We ran r2SCAN+D3(BJ) on zincblende zinc sulphide and found that its hole conductivity effective mass (directional harmonic mean) is 0.399 m₀. When it is measured, the hole mass is 0.59 m_e (zincblende, 300 K).

We ran LDA (VWN)+SOC on fluorite-type lutetium dihydride in No. 225 and found that its DOS within ~0.2 eV of E_F is 0.198 states/eV per atom and its mean magnitude of the group velocity on the Fermi surface is 6.997 10⁵ m/s.

When RaBa2Mn2O8 in No. 166 is calculated with GGA-PBEsol, the maximum magnetic moment on an individual atom is 1.33 μB, the volume magnetization μ_0M is 0.00 T and the energy gain of the FM state over the most stable alternative spin configuration is -9 meV per magnetic atom.

When Co2MnSe4 in Fd-3m is calculated with r2SCAN meta-GGA, the calculated minimum direct energy gap is 0.85 eV.